Values from experiment

Experiment gives MnSi a Sommerfeld coefficient of 36 mJ/(mol K²).